[DFT (r2SCAN)] La3OsIn (Pm-3m): mass per unit volume = 7.05 g cm⁻³, E_coh = 4.76 eV/atom, N(EF) = 0.95 per eV per atom
[DFT (r2SCAN)] BiNa2 (#191): mass per unit volume = 5.17 g cm⁻³, ΔE vs. competing phases = 61 meV atom⁻¹, E_coh = 1.89 eV/atom, N(EF) = 0.23 per eV per atom
[DFT (r2SCAN)] Hf2CrCN2 (#12): mass per unit volume = 11.26 g cm⁻³, ΔE vs. competing phases = 80 meV atom⁻¹, E_coh = 6.81 eV/atom, N(EF) = 0.20 per eV per atom
[DFT-PBEsol] 2H-SiC (#186), starting from the wurtzite structure: mass per unit volume = 3.214 g cm⁻³, mean nearest-neighbor separation = 1.884 Å, cell length a = 3.078 Å, unit-cell edge length c = 5.051 Å, shortest distance between silicon and a neighbouring atom = 1.884 Å; vs expt.: density = 3.2 g/cm³ (2H wurtzite, single crystal, X-ray density, X-ray diffraction), a = 3.08 Å (2H, approximate value)